At the HSE06 + SOC level, free holes in Ag2SiTe3 (#36) shows a 900 K Seebeck coefficient when doped to 1e+18 carriers per cubic centimeter of 628 μV/K, a 900 K Seebeck coefficient when doped to 1e+19 carriers per cubic centimeter of 444 μV/K, a 900 K Seebeck coefficient when doped to 1e+20 carriers per cubic centimeter of 259 μV/K and a 900 K Seebeck coefficient when doped to 1e+21 carriers per cubic centimeter of 102 μV/K.
According to HSE06 + SOC, conduction-band electrons in aluminum tantalate (#60) has a 900 K Seebeck coefficient when doped to 1e+18 carriers per cubic centimeter of -730 μV/K, a 900 K Seebeck coefficient when doped to 1e+19 carriers per cubic centimeter of -532 μV/K, a 900 K Seebeck coefficient when doped to 1e+20 carriers per cubic centimeter of -334 μV/K and a 900 K Seebeck coefficient when doped to 1e+21 carriers per cubic centimeter of -145 μV/K.
At the r2SCAN + SOC level, conduction-band electrons in SrLaCuTe2S (#63) (remark: The undoped crystal's own electrons and holes change the coefficient by 10 μV/K or more up to 10¹⁸ per cm³ at 900 K, and the second set's often at heavier doping and lower temperature too. Those values hang on the gap, and on giving electrons and holes the same relaxation time. r2SCAN usually makes a gap too narrow. HSE06 gives these bands a gap of 1.07 eV) shows a 900 K Seebeck coefficient when doped to 1e+18 carriers per cubic centimeter of -456 μV/K, a 900 K Seebeck coefficient when doped to 1e+19 carriers per cubic centimeter of -373 μV/K, a 900 K Seebeck coefficient when doped to 1e+20 carriers per cubic centimeter of -188 μV/K and a 900 K Seebeck coefficient when doped to 1e+21 carriers per cubic centimeter of -61 μV/K.
According to HSE06 + SOC, free holes in SrP3 (#12) has a 900 K Seebeck coefficient when doped to 1e+18 carriers per cubic centimeter of 15 μV/K, a 900 K Seebeck coefficient when doped to 1e+19 carriers per cubic centimeter of 251 μV/K, a 900 K Seebeck coefficient when doped to 1e+20 carriers per cubic centimeter of 197 μV/K and a 900 K Seebeck coefficient when doped to 1e+21 carriers per cubic centimeter of 48 μV/K.
At the HSE06 + SOC level, free holes in BaAgRhF6 (#149) (remark: The holes are so heavy that they may hop rather than move in bands, which the calculation assumes) shows a 900 K Seebeck coefficient when doped to 1e+18 carriers per cubic centimeter of 896 μV/K, a 900 K Seebeck coefficient when doped to 1e+19 carriers per cubic centimeter of 698 μV/K, a 900 K Seebeck coefficient when doped to 1e+20 carriers per cubic centimeter of 499 μV/K and a 900 K Seebeck coefficient when doped to 1e+21 carriers per cubic centimeter of 300 μV/K.
According to HSE06 + SOC, conduction-band electrons in In7AlP8 (#216) has a 900 K Seebeck coefficient when doped to 1e+18 carriers per cubic centimeter of -372 μV/K, a 900 K Seebeck coefficient when doped to 1e+19 carriers per cubic centimeter of -190 μV/K and a 900 K Seebeck coefficient when doped to 1e+20 carriers per cubic centimeter of -105 μV/K.
According to r2SCAN + SOC, conduction-band electrons in C4H6ClLiN2 (#29) (remark: The electrons are so heavy that they may hop rather than move in bands, which the calculation assumes) has a 900 K Seebeck coefficient when doped to 1e+18 carriers per cubic centimeter of -782 μV/K, a 900 K Seebeck coefficient when doped to 1e+19 carriers per cubic centimeter of -584 μV/K, a 900 K Seebeck coefficient when doped to 1e+20 carriers per cubic centimeter of -386 μV/K and a 900 K Seebeck coefficient when doped to 1e+21 carriers per cubic centimeter of -193 μV/K.
According to HSE06 + SOC, free holes in cesium tetrachloroplatinate (#123) (remark: The holes are so heavy that they may hop rather than move in bands, which the calculation assumes) has a 900 K Seebeck coefficient when doped to 1e+18 carriers per cubic centimeter of 799 μV/K, a 900 K Seebeck coefficient when doped to 1e+19 carriers per cubic centimeter of 601 μV/K, a 900 K Seebeck coefficient when doped to 1e+20 carriers per cubic centimeter of 402 μV/K and a 900 K Seebeck coefficient when doped to 1e+21 carriers per cubic centimeter of 206 μV/K.
At the r2SCAN + SOC level, electrons in Ba(OH)Br·2H2O (P4/nmm) shows a 900 K Seebeck coefficient when doped to 1e+18 carriers per cubic centimeter of -603 μV/K, a 900 K Seebeck coefficient when doped to 1e+19 carriers per cubic centimeter of -405 μV/K, a 900 K Seebeck coefficient when doped to 1e+20 carriers per cubic centimeter of -212 μV/K and a 900 K Seebeck coefficient when doped to 1e+21 carriers per cubic centimeter of -58 μV/K.
According to r2SCAN + SOC, conduction-band electrons in SrCa8Sb6 (#148) has a 900 K Seebeck coefficient when doped to 1e+18 carriers per cubic centimeter of -704 μV/K, a 900 K Seebeck coefficient when doped to 1e+19 carriers per cubic centimeter of -513 μV/K, a 900 K Seebeck coefficient when doped to 1e+20 carriers per cubic centimeter of -316 μV/K and a 900 K Seebeck coefficient when doped to 1e+21 carriers per cubic centimeter of -129 μV/K.
According to HSE06 + SOC, conduction-band electrons in Cd2SeS (#156) has a 900 K Seebeck coefficient when doped to 1e+18 carriers per cubic centimeter of -394 μV/K, a 900 K Seebeck coefficient when doped to 1e+19 carriers per cubic centimeter of -206 μV/K and a 900 K Seebeck coefficient when doped to 1e+20 carriers per cubic centimeter of -72 μV/K.
According to HSE06 + SOC, free holes in 6R-calcium digermanide (#166) has a 900 K Seebeck coefficient when doped to 1e+18 carriers per cubic centimeter of -74 μV/K, a 900 K Seebeck coefficient when doped to 1e+19 carriers per cubic centimeter of -73 μV/K and a 900 K Seebeck coefficient when doped to 1e+20 carriers per cubic centimeter of -61 μV/K.
At the HSE06 + SOC level, conduction-band electrons in yttrium phosphate (#14) shows a 900 K Seebeck coefficient when doped to 1e+18 carriers per cubic centimeter of -776 μV/K, a 900 K Seebeck coefficient when doped to 1e+19 carriers per cubic centimeter of -578 μV/K, a 900 K Seebeck coefficient when doped to 1e+20 carriers per cubic centimeter of -381 μV/K and a 900 K Seebeck coefficient when doped to 1e+21 carriers per cubic centimeter of -194 μV/K.
At the HSE06 + SOC level, conduction-band electrons in strontium magnesium tantalate (#164) shows a 900 K Seebeck coefficient when doped to 1e+18 carriers per cubic centimeter of -664 μV/K, a 900 K Seebeck coefficient when doped to 1e+19 carriers per cubic centimeter of -467 μV/K, a 900 K Seebeck coefficient when doped to 1e+20 carriers per cubic centimeter of -282 μV/K and a 900 K Seebeck coefficient when doped to 1e+21 carriers per cubic centimeter of -141 μV/K.
At the HSE06 + SOC level, electrons in LiAg3O2 (Ibam) shows a 900 K Seebeck coefficient when doped to 1e+18 carriers per cubic centimeter of -645 μV/K, a 900 K Seebeck coefficient when doped to 1e+19 carriers per cubic centimeter of -447 μV/K, a 900 K Seebeck coefficient when doped to 1e+20 carriers per cubic centimeter of -253 μV/K and a 900 K Seebeck coefficient when doped to 1e+21 carriers per cubic centimeter of -100 μV/K.
At the HSE06 + SOC level, free holes in calcium phosphide (#12) shows a 900 K Seebeck coefficient when doped to 1e+18 carriers per cubic centimeter of 730 μV/K, a 900 K Seebeck coefficient when doped to 1e+19 carriers per cubic centimeter of 531 μV/K, a 900 K Seebeck coefficient when doped to 1e+20 carriers per cubic centimeter of 334 μV/K and a 900 K Seebeck coefficient when doped to 1e+21 carriers per cubic centimeter of 148 μV/K.
According to HSE06 + SOC, electrons in Lu2O3 (R-3c) has a 900 K Seebeck coefficient when doped to 1e+18 carriers per cubic centimeter of -519 μV/K, a 900 K Seebeck coefficient when doped to 1e+19 carriers per cubic centimeter of -323 μV/K and a 900 K Seebeck coefficient when doped to 1e+20 carriers per cubic centimeter of -144 μV/K.
At the r2SCAN + SOC level, electrons in Ca2Sb2O2Se3 (C2/m) (remark: The undoped crystal's own electrons and holes change the coefficient by 10 μV/K or more up to 10¹⁸ per cm³ at 600 K and up to 10¹⁹ at 900 K, and the second set's often at heavier doping and lower temperature too. Those values hang on the gap, and on giving electrons and holes the same relaxation time. r2SCAN usually makes a gap too narrow. HSE06 gives these bands a gap of 0.63 eV) shows a 900 K Seebeck coefficient when doped to 1e+18 carriers per cubic centimeter of -53 μV/K, a 900 K Seebeck coefficient when doped to 1e+19 carriers per cubic centimeter of -296 μV/K, a 900 K Seebeck coefficient when doped to 1e+20 carriers per cubic centimeter of -259 μV/K and a 900 K Seebeck coefficient when doped to 1e+21 carriers per cubic centimeter of -112 μV/K.
At the r2SCAN + SOC level, conduction-band electrons in Sr3Ga2P4 (#15) shows a 900 K Seebeck coefficient when doped to 1e+18 carriers per cubic centimeter of -728 μV/K, a 900 K Seebeck coefficient when doped to 1e+19 carriers per cubic centimeter of -531 μV/K, a 900 K Seebeck coefficient when doped to 1e+20 carriers per cubic centimeter of -336 μV/K and a 900 K Seebeck coefficient when doped to 1e+21 carriers per cubic centimeter of -157 μV/K.
At the r2SCAN + SOC level, conduction-band electrons in InSbSe4 (#10) (remark: The undoped crystal's own electrons and holes change the coefficient by 10 μV/K or more up to 10²⁰ per cm³ at 300 K, up to 10²⁰ at 600 K and up to 10²⁰ at 900 K, and the second set's often at heavier doping and lower temperature too. Those values, of which some even have their sign reversed, hang on the overlap, and on giving electrons and holes the same relaxation time. r2SCAN can close a real gap. HSE06 gives these bands a gap of 0.11 eV) shows a 900 K Seebeck coefficient when doped to 1e+18 carriers per cubic centimeter of -7 μV/K, a 900 K Seebeck coefficient when doped to 1e+19 carriers per cubic centimeter of -8 μV/K, a 900 K Seebeck coefficient when doped to 1e+20 carriers per cubic centimeter of -21 μV/K and a 900 K Seebeck coefficient when doped to 1e+21 carriers per cubic centimeter of -66 μV/K.
At the HSE06 + SOC level, holes in β-Zn2P2O7 (C2/m) shows a 900 K Seebeck coefficient when doped to 1e+18 carriers per cubic centimeter of 710 μV/K, a 900 K Seebeck coefficient when doped to 1e+19 carriers per cubic centimeter of 512 μV/K, a 900 K Seebeck coefficient when doped to 1e+20 carriers per cubic centimeter of 316 μV/K and a 900 K Seebeck coefficient when doped to 1e+21 carriers per cubic centimeter of 141 μV/K.
At the HSE06 + SOC level, free holes in Bi4GeTe6S (#164) shows a 900 K Seebeck coefficient when doped to 1e+20 carriers per cubic centimeter of 154 μV/K and a 900 K Seebeck coefficient when doped to 1e+21 carriers per cubic centimeter of 78 μV/K.
At the r2SCAN + SOC level, conduction-band electrons in NaBa3BiO6 (#167) shows a 900 K Seebeck coefficient when doped to 1e+18 carriers per cubic centimeter of -576 μV/K, a 900 K Seebeck coefficient when doped to 1e+19 carriers per cubic centimeter of -379 μV/K, a 900 K Seebeck coefficient when doped to 1e+20 carriers per cubic centimeter of -193 μV/K and a 900 K Seebeck coefficient when doped to 1e+21 carriers per cubic centimeter of -56 μV/K.
According to r2SCAN + SOC, free holes in La2MgO4 (#139) has a 900 K Seebeck coefficient when doped to 1e+18 carriers per cubic centimeter of 825 μV/K, a 900 K Seebeck coefficient when doped to 1e+19 carriers per cubic centimeter of 626 μV/K, a 900 K Seebeck coefficient when doped to 1e+20 carriers per cubic centimeter of 429 μV/K and a 900 K Seebeck coefficient when doped to 1e+21 carriers per cubic centimeter of 240 μV/K.